Computed values

r²SCAN+rVV10 gives CdPtTeO₆ (#163) a net magnetization of 0.00 Bohr magnetons per atom. r2SCAN gives BaWF₈ (#104) a net magnetization of 0.00 Bohr magnetons per atom. r2SCAN predicts that UPdGe (Pnma) has a net magnetization of 0.00 Bohr magnetons per atom. r²SCAN+rVV10 predicts that Mg2NiO3 (Immm) has a net magnetization of 0.00 Bohr magnetons per atom. r²SCAN+rVV10 gives K₂U₂Se₅ (#64) a net magnetization of 0.44 Bohr magnetons per atom. r2SCAN predicts that MgCd₂O₃ (#36) has a net magnetization of 0.00 Bohr magnetons per atom. r2SCAN gives ThFe₄P₂ (#58) a net magnetization of 0.00 Bohr magnetons per atom. r2SCAN gives FeCu₂Al₇ (#128) a net magnetization of 0.00 Bohr magnetons per atom. r²SCAN+rVV10 predicts that Tl4Ce3MnS8 (R-3m) has a net magnetization of 0.00 Bohr magnetons per atom. r2SCAN gives MnNi₂InN (#123) a net magnetization of 0.00 Bohr magnetons per atom. AM05 predicts that ZnNi2AuN (P4/mmm) (on the lattice of MgNi2AuN) has a net magnetization of 0.00 Bohr magnetons per atom. r²SCAN+U+rVV10 predicts that CsBiVCl₆ (#149) has a net magnetization of 0.33 Bohr magnetons per atom. r2SCAN predicts that CoNiRhPt (#119) has a net magnetization of 1.12 Bohr magnetons per atom. PBE predicts that iron(II) sulphate (#62) (remark: in its own antiferromagnetic order) has a net magnetization of 0.00 Bohr magnetons per atom. r²SCAN+U gives NiCr3(SO4)6 (R3) a net magnetization of 0.18 Bohr magnetons per atom. HSE06 predicts that CaMn₄Ge₆ (#121) has a net magnetization of 0.95 Bohr magnetons per atom. PBEsol gives a (11-20) slab of InZnVF₆ (#149) (t_film = 10.7 Å) a net magnetization of 0.22 Bohr magnetons per atom. r2SCAN predicts that a 2D slab of VSCl (#12) (2L) has a net magnetization of 0.67 Bohr magnetons per atom. r²SCAN+rVV10 predicts that Ba₄BiSbO (#107) has a net magnetization of 0.00 Bohr magnetons per atom. r²SCAN+rVV10 predicts that C12H16Cu3N16O2 (C2/m) has a net magnetization of 0.00 Bohr magnetons per atom. r2SCAN gives LiCeOTe (#129) a net magnetization of 0.00 Bohr magnetons per atom. r2SCAN gives V₁₂IrGa₃ (#47) a net magnetization of 0.00 Bohr magnetons per atom. r²SCAN+rVV10 gives RbNa₂MnS₄ (#121) a net magnetization of 0.00 Bohr magnetons per atom. r²SCAN+rVV10 predicts that LaScAs (#129) has a net magnetization of 0.32 Bohr magnetons per atom. r²SCAN+rVV10 gives Na₂NbBr₆ (#148) a net magnetization of 0.11 Bohr magnetons per atom. r2SCAN gives La₄Ir₆O₁₉ (#197) a net magnetization of 0.07 Bohr magnetons per atom. HSE06+D3 gives Cd5TeS4 (I-4) a net magnetization of 0.00 Bohr magnetons per atom. r2SCAN predicts that LaRuIn2 (Cmcm) has a net magnetization of 0.00 Bohr magnetons per atom. r2SCAN gives Gd₂TcGa₆ (#225) a net magnetization of 0.16 Bohr magnetons per atom. r²SCAN+rVV10 gives Rb₂PbUTe₄ (#10) a net magnetization of 0.00 Bohr magnetons per atom. HSE06 predicts that HfVO₄ (#12) (ε_biax = +1.6% in the (001) plane) has a net magnetization of 0.17 Bohr magnetons per atom. PBE0 predicts that BaLaCu₂O₄ (#51) has a net magnetization of 0.00 Bohr magnetons per atom.